{"formula": "PbCrPa₂O₈", "sg": "Cmmm", "xc": "r²SCAN", "unit-cell volume [Å³]": 339.6, "number of formula units Z": 2}
{"formula": "Al₃SbAs₂", "sg": "Cm", "xc": "PET-MAD-S 1.6 (machine-learned potential)", "volume of the unit cell [Å³]": 299.8, "number of atoms in the cell": 12}
{"formula": "Rb₃ScTeO₆", "sg": "R3̄c", "xc": "r²SCAN", "unit cell volume (hexagonal axes, 66 atoms) [Å³]": 1157}
{"formula": "PtLi₈", "sg": "I4/mmm", "xc": "r²SCAN", "remark": "doubtful", "volume of the unit cell [Å³]": 304.8, "number of atoms in the cell": 18}
{"formula": "Eu", "sg": "Im3̄m", "xc": "DFT-LDA", "cell volume [Å³]": 69.32, "number of atoms in the cell": 2}
{"formula": "CeB₆", "sg": "Pm3̄m", "xc": "AM05", "volume of the conventional unit cell [Å³]": 68.32, "number of atoms in the cell": 7}
{"formula": "MnCoPd₂Ni₂", "sg": "P2/m", "xc": "HSE", "remark": "doubtful", "cell volume V [Å³]": 81.80, "number of formula units Z": 1}
{"formula": "Fe₇Zn", "sg": "Im3̄m", "xc": "r²SCAN", "unit cell volume (Z = 2) [Å³]": 190.1}
{"formula": "NbW7", "sg": "P4/mmm", "xc": "SevenNet-0 (machine-learned potential)", "unit cell volume [Å³]": 131.2, "number of formula units Z": 1, "volume per atom [Å³]": 16.40}
{"formula": "HgS", "sg": "Pm3̄m", "xc": "DFT-LDA", "conventional cell volume [Å³]": 37.73, "number of atoms in the cell": 2}
{"formula": "Re4CoAl4", "sg": "I4mm", "xc": "r²SCAN", "unit cell volume (18 atoms) [Å³]": 245.9, "volume per atom [Å³]": 13.66}
{"formula": "C₁₈H₁₄Cl₂OTi", "sg": "P1̄", "xc": "r²SCAN+rVV10", "unit cell volume [Å³]": 774.0, "number of formula units Z": 2}
{"formula": "rutile TiO₂", "xc": "GGA-PBE", "volume of the unit cell [Å³]": 64.00, "number of atoms in the cell": 6}
{"formula": "Ti₆NbVCo₈", "sg": "I4/mmm", "xc": "PET-OMat-S (machine-learned potential)", "cell volume V [Å³]": 425.8, "number of formula units Z": 2}
{"formula": "Cs4TaNb3N8", "sg": "P-4", "xc": "GGA-PBEsol", "unit cell volume [Å³]": 329.6, "number of formula units Z": 1, "volume per atom [Å³]": 20.60}
{"formula": "MgAgInTe₃", "sg": "Cm", "xc": "vdW-DF", "unit-cell volume (Z = 2) [Å³]": 441.1}
{"formula": "BaAuIn", "sg": "P6̄m2", "xc": "PET-MAD-S 1.6 (machine-learned potential)", "unit-cell volume [Å³]": 94.31, "number of formula units Z": 1}
{"formula": "YPd₅Tl₂", "sg": "I4/mmm", "xc": "r²SCAN", "cell volume (16 atoms) [Å³]": 328.0, "volume per atom [Å³]": 20.50}
{"formula": "SrCa₃Sn₂O₈", "sg": "Pm", "xc": "rigid-ion Morse (force field)", "unit-cell volume (14 atoms) [Å³]": 190.8}
{"formula": "olivine LiFePO₄", "xc": "RPBE", "unit cell volume [Å³]": 311.1, "number of formula units Z": 4, "volume per atom [Å³]": 11.11}
{"formula": "LaCoO3", "sg": "R-3c", "xc": "MACE-MPA-0 (machine-learned potential)", "volume of the unit cell (hexagonal axes, 30 atoms) [Å³]": 359.0}
{"formula": "SrLaMgAsO₆", "sg": "R3", "xc": "r²SCAN", "unit cell volume (hexagonal axes, 30 atoms) [Å³]": 344.7}
{"formula": "NiRuGe2", "sg": "P21", "xc": "r²SCAN", "unit cell volume (Z = 2) [Å³]": 107.4}
{"formula": "Zn₃NiTe₅", "sg": "Cmc2₁", "xc": "r²SCAN+rVV10", "cell volume [Å³]": 936.4, "number of atoms in the cell": 36}